Simulation summary

Task: estimate the MACE-MPA-0 (machine-learned potential) result for NbMnGe4 (C2/m).
Answer: unit cell volume (12 atoms) 190.7 Å³ and volume per atom 15.89 Å³

Q: What does DFT-r2SCAN give for Zn4PbS3Se2 (No. 160)?
A: The unit-cell volume (hexagonal axes, 30 atoms) is 700.6 Å³ and the volume per atom is 23.35 Å³.

Q: What does PET-MAD-S 1.6+D3(BJ) (machine-learned potential) give for NaAlPo2 (I4/mcm)?
A: The unit cell volume (Z = 4) is 496.1 Å³ and the volume per atom is 31.01 Å³.

Q: What does r2SCAN+rVV10 give for InPbBa2O6 (No. 225)?
A: The unit cell volume is 607.2 Å³ and the number of formula units Z is 4.

Q: What does DFT (LDA) give for PdPt (No. 221)?
A: The conventional cell volume is 29.22 Å³ and the number of formula units Z is 1.

Task: estimate the PET-MAD-S 1.6+D3(BJ) (machine-learned potential) result for Rb6TeSF2 (No. 225).
Answer: volume of the conventional unit cell (40 atoms) 1237 Å³ and volume per atom 30.92 Å³

Q: What does WC give for bcc rubidium?
A: The unit cell volume (2 atoms) is 144.6 Å³.

Task: estimate the PET-OMat-S (machine-learned potential) result for TiLiKN2 (No. 115).
Answer: conventional cell volume (5 atoms) 77.87 Å³

Task: estimate the DFT-PBEsol result for In2GeSiO7 (No. 8).
Answer: cell volume V 274.7 Å³ and number of formula units Z 2

Q: What does DFT-HSE06 give for Ta2Zr2SiGe (No. 63)?
A: The volume of the conventional unit cell is 439.3 Å³ and the number of formula units Z is 4.

Task: estimate the DFT-r2SCAN result for YCrB4-type AlTmB4.
Answer: unit cell volume (24 atoms) 237.6 Å³ and volume per atom 9.900 Å³

Q: What does DFT-r2SCAN give for Al2Cd2ZnSe6 (No. 1)?
A: The cell volume V (11 atoms) is 291.0 Å³.

Q: What does DFT-r2SCAN give for BaRbAs (No. 189)?
A: The volume of the conventional unit cell is 336.6 Å³ and the number of atoms in the cell is 9.

Task: estimate the GFN1-xTB (tight binding) result for Ge2C3 (No. 160).
Answer: conventional cell volume (hexagonal axes, 30 atoms) 334.1 Å³

Task: estimate the r2SCAN+rVV10 result for MgZn2-type Al2Hf.
Answer: cell volume V 203.9 Å³, number of formula units Z 4 and volume per atom 16.99 Å³

Q: What does DFT-r2SCAN give for Al7C3N3 (No. 186)?
A: The conventional cell volume is 288.3 Å³ and the number of atoms in the cell is 26.

Q: What does DFT (LDA) give for GaIn4AsSb4 (No. 160)?
A: The unit cell volume (hexagonal axes) is 939.7 Å³, the number of formula units Z is 3 and the volume per atom is 31.32 Å³.

Task: estimate the BEEF-vdW result for NbMn2Ga (Fm-3m).
Answer: cell volume 216.2 Å³ and number of formula units Z 4

Q: What does r2SCAN+rVV10 give for InNi2Al (No. 194)?
A: The unit cell volume is 112.1 Å³, the number of formula units Z is 2 and the volume per atom is 14.01 Å³.

Q: What does DFT-HSE06 give for calcium nitride (No. 164)?
A: The volume of the unit cell (5 atoms) is 86.18 Å³ and the volume per atom is 17.24 Å³.

Q: What does PET-MAD-S 1.6 (machine-learned potential) give for Sn3C2Ge (I-4m2)?
A: The volume of the unit cell is 235.8 Å³ and the number of formula units Z is 2.

Q: What does PET-OMat-S (machine-learned potential) give for InCu2Ba2 (No. 71) (remark: doubtful: it relaxed to a cell whose proportions differ from the given one's by over 8%)?
A: The volume of the unit cell (10 atoms) is 292.4 Å³.

Q: What does DFT-r2SCAN give for NaScSeTe (R3m)?
A: The conventional cell volume (hexagonal axes) is 309.9 Å³ and the number of atoms in the cell is 12.

Q: What does r2SCAN+D3(BJ)-ATM give for Sn4NbTa3Zr2Hf2 (No. 5)?
A: The cell volume V is 499.3 Å³, the number of formula units Z is 2 and the volume per atom is 20.80 Å³.